Calculated properties

Sr4PBiSe (I4mm) by HSE06 -> unit cell volume (14 atoms) 523.4 Å³, volume per atom 37.38 Å³
SnSrNa6O6 (R3) by r2SCAN+rVV10 -> conventional cell volume (hexagonal axes) 573.3 Å³, number of formula units Z 3
LaYRu4Sb4 (C2/m) by MACE-MPA-0 (machine-learned potential) -> conventional cell volume 427.8 Å³, number of atoms in the cell 20
Be4SbAsN6 (Cm) by HSE06 -> volume of the unit cell 217.6 Å³, number of formula units Z 2, volume per atom 9.065 Å³
GeSc2Te4 (R-3m) by LDA -> unit cell volume (hexagonal axes, 21 atoms) 595.8 Å³
In2GaSb3 (I-4m2) by PBEsol+D3 -> cell volume 389.8 Å³, number of formula units Z 2, volume per atom 32.49 Å³
ReNiCs2O6 (P-1) by r2SCAN+U -> cell volume 419.2 Å³, number of atoms in the cell 20
Al9HfLi2 (P4/mmm) by r2SCAN -> conventional cell volume (Z = 1) 194.8 Å³
WNb4C2N3 (P-6m2) by MACE-MPA-0 (machine-learned potential) -> unit cell volume 109.4 Å³, number of formula units Z 1
aluminum diboride (I41/amd) by r2SCAN -> volume of the unit cell (12 atoms) 99.60 Å³, volume per atom 8.300 Å³
NiCoZr4 (I422) by r2SCAN -> unit cell volume (12 atoms) 218.7 Å³, volume per atom 18.23 Å³
Al5CaP3 (Pm) by r2SCAN -> cell volume V 357.1 Å³, number of atoms in the cell 18